Simulation summary

Task: estimate the SCAN result for LiY₂Pt in Fm-3m, no. 225.
Answer: volume of the unit cell 343.6 Å³, number of atoms in the cell 16 and volume per atom 21.48 Å³

Q: What does DFT (r2SCAN) give for NaGaTe₂ in I4/mcm, no. 140?
A: The volume of the unit cell is 465.4 Å³ and the number of atoms in the cell is 16.

Q: What does PET-MAD-S 1.6+D3(BJ) (machine-learned potential) give for BiSb₃Se₂Te₄ in R3m, no. 160?
A: The volume of the unit cell (hexagonal axes) is 939.0 Å³, the number of atoms in the cell is 30 and the volume per atom is 31.30 Å³.

Task: estimate the revPBE result for fluorite-type stannic oxide in Fm-3m, no. 225.
Answer: volume of the unit cell (12 atoms) 137.1 Å³ and volume per atom 11.42 Å³

Q: What does DFT (r2SCAN) give for LuCuS₂ in Pnma, no. 62?
A: The volume of the unit cell is 315.0 Å³ and the number of formula units Z is 4.

Task: estimate the DFT (r2SCAN) result for barium chloride (BaCl₂) in P4/nmm, no. 129.
Answer: volume of the unit cell (Z = 2) 182.4 Å³

Q: What does DFT (PBEsol) give for CoNiAuAgSn₄ in Cm, no. 8?
A: The volume of the unit cell is 306.1 Å³ and the number of formula units Z is 2.

Q: What does r2SCAN+U give for Na4CrSbO6 in C2?
A: The volume of the unit cell is 269.5 Å³ and the number of atoms in the cell is 24.